DFT results

When TiCu2 [No. 63] is calculated with HSE06, the electronic density of states near the Fermi level (within about 0.2 eV) is 0.321 states/eV per atom, the spin polarization near EF is -5.34 % and the highest spin magnetic moment among all atomic sites is 0.946 μ_B.
When ScHfRh2 [No. 225] is calculated with r2SCAN, the electronic density of states near the Fermi level (within about 0.2 eV) is 0.739 states/eV per atom and the Fermi-surface average of vF is 4.860 10⁵ m/s.
When Li3Sn [No. 225] (at 3 GPa) is calculated with r2SCAN, the electronic density of states near the Fermi level (within about 0.2 eV) is 0.292 states/eV per atom and the Fermi-surface average of vF is 8.854 10⁵ m/s.
When RuAg [No. 123] is calculated with PBEsol, the electronic density of states near the Fermi level (within about 0.2 eV) is 1.366 states/eV per atom, the Fermi-surface average of vF is 3.763 10⁵ m/s, the Hill-averaged shear modulus GH is 62.02 GPa, the modulus of elasticity (Hill average) is 169.1 GPa, the single-crystal elastic constant C11 is 318.4 GPa and the single-crystal elastic constant C12 is 197.7 GPa.
When TaPd3 [I4/mmm] (on the lattice of TaNi3) is calculated with LDA, the electronic density of states near the Fermi level (within about 0.2 eV) is 0.289 states/eV per atom and the Fermi-surface average of vF is 6.289 10⁵ m/s.
We ran SG4 on TiVMoCo [No. 216] and found that its electronic density of states near the Fermi level (within about 0.2 eV) is 0.652 states/eV per atom, its Fermi-surface average of vF is 2.486 10⁵ m/s, its Hill-averaged shear modulus GH is 100.1 GPa, its modulus of elasticity (Hill average) is 259.8 GPa, its single-crystal elastic constant C11 is 395.1 GPa and its single-crystal elastic constant C12 is 122.7 GPa.
When Zr2Nb2C3(001) surface [No. 12] (10.7 Å film) is calculated with MS-PBEl, the electronic density of states near the Fermi level (within about 0.2 eV) is 0.597 states/eV per atom.
When HfNbMn2 [Fm-3m] is calculated with r2SCAN, the electronic density of states near the Fermi level (within about 0.2 eV) is 0.614 states/eV per atom, the Fermi-surface average of vF is 4.653 10⁵ m/s, the spin polarization near EF is -50.03 % and the highest spin magnetic moment among all atomic sites is 0.540 μ_B.
When TaNb2HfC4 [P3m1] is calculated with PBEsol, the electronic density of states near the Fermi level (within about 0.2 eV) is 0.456 states/eV per atom.
When HfRuFeAl [F-43m] is calculated with PBEsol, the electronic density of states near the Fermi level (within about 0.2 eV) is 0.973 states/eV per atom, the Fermi-surface average of vF is 2.502 10⁵ m/s, the spin polarization near EF is -59.43 %, the Hill-averaged shear modulus GH is 92.14 GPa, the modulus of elasticity (Hill average) is 238.8 GPa and the single-crystal elastic constant C11 is 312.2 GPa.
When ZrTe2 [R-3m] is calculated with HSE12, the electronic density of states near the Fermi level (within about 0.2 eV) is 0.096 states/eV per atom.
When RhCu4Al5(110) surface [No. 83] (9.3 Å film) is calculated with vdW-DF-C09, the electronic density of states near the Fermi level (within about 0.2 eV) is 0.326 states/eV per atom.
We ran PBEsol on Sc2Ga3 [No. 71] (+0.5% biaxial strain in the (100) plane) and found that its electronic density of states near the Fermi level (within about 0.2 eV) is 0.739 states/eV per atom.
We ran rev-vdW-DF2 on NbMoTe4 [No. 160] (at 1.5 GPa) and found that its electronic density of states near the Fermi level (within about 0.2 eV) is 0.513 states/eV per atom.
When Er2BiN2 [No. 139] is calculated with PBEsol+SOC, the electronic density of states near the Fermi level (within about 0.2 eV) is 2.651 states/eV per atom, the highest spin magnetic moment among all atomic sites is 2.560 μ_B and the maximum absolute local orbital moment is 3.180 μ_B.
When Co2C (dicobalt carbide) [No. 58] is calculated with PBEsol, the electronic density of states near the Fermi level (within about 0.2 eV) is 0.918 states/eV per atom.
When MgSc4InC2 [P-6m2] is calculated with v2-sregTM, the electronic density of states near the Fermi level (within about 0.2 eV) is 0.652 states/eV per atom.
We ran r2SCAN on La2Ag2O5 [No. 12] (at 2 GPa) and found that its electronic density of states near the Fermi level (within about 0.2 eV) is 0.263 states/eV per atom.
We ran HSE06 on Pt2MoS4Se2 [No. 187] and found that its electronic density of states near the Fermi level (within about 0.2 eV) is 0.275 states/eV per atom.
We ran HSE06 on Ti2PtNiAl2 [No. 187] and found that its electronic density of states near the Fermi level (within about 0.2 eV) is 0.527 states/eV per atom.
When LaPt2As2 [No. 139] is calculated with revTPSS, the electronic density of states near the Fermi level (within about 0.2 eV) is 0.475 states/eV per atom.
When Ti2ZnAl [No. 139] is calculated with HSE12, the electronic density of states near the Fermi level (within about 0.2 eV) is 0.564 states/eV per atom and the Fermi-surface average of vF is 4.427 10⁵ m/s.
When Ta2Nb2C5 [No. 8] (+1.2% biaxial strain in the (001) plane) is calculated with r2SCAN, the electronic density of states near the Fermi level (within about 0.2 eV) is 0.364 states/eV per atom, the E_strained − E_unstrained is 5.835 meV per atom and the average in-plane stress (tensile positive) is 6.377 GPa.
When CoCu [No. 221] is calculated with PBEsol, the electronic density of states near the Fermi level (within about 0.2 eV) is 0.857 states/eV per atom, the Fermi-surface average of vF is 3.309 10⁵ m/s, the spin polarization near EF is -66.97 %, the single-crystal elastic constant C11 is 196.7 GPa, the single-crystal elastic constant C12 is 200.6 GPa and the single-crystal elastic constant C44 is 170.8 GPa.
We ran HSE06 on Ba2Pt2In(010) surface [No. 15] (12.4 Å film) and found that its electronic density of states near the Fermi level (within about 0.2 eV) is 0.404 states/eV per atom.
When V3Pd2 [No. 139] (on the lattice of V3Au2) is calculated with HSE06, the electronic density of states near the Fermi level (within about 0.2 eV) is 0.582 states/eV per atom.
When VTi3C2Si2 [Pmm2] is calculated with optB86b-vdW, the electronic density of states near the Fermi level (within about 0.2 eV) is 0.616 states/eV per atom.
When La8Zn(110) surface [No. 139] (22.6 Å film) is calculated with HSEsol, the electronic density of states near the Fermi level (within about 0.2 eV) is 1.072 states/eV per atom.
When La3Cu [No. 123] is calculated with r2SCAN, the electronic density of states near the Fermi level (within about 0.2 eV) is 1.362 states/eV per atom, the Fermi-surface average of vF is 3.332 10⁵ m/s, the Drude plasma energy ħω_p averaged over directions is 4.516 eV, the unscreened plasma energy in the basal plane is 4.732 eV, the intraband plasma frequency ωp (E ∥ c) is 4.049 eV and the orientationally averaged ρλ figure of merit is 10.62 10⁻¹⁶ Ω m².
When Zr2Co4MgZn [Amm2] is calculated with PBEsol, the electronic density of states near the Fermi level (within about 0.2 eV) is 0.545 states/eV per atom.
When TaMo3 [No. 63] is calculated with HSE06, the electronic density of states near the Fermi level (within about 0.2 eV) is 0.356 states/eV per atom.
When SrSi [R-3m] is calculated with BEEF-vdW, the electronic density of states near the Fermi level (within about 0.2 eV) is 0.635 states/eV per atom and the Fermi-surface average of vF is 4.655 10⁵ m/s.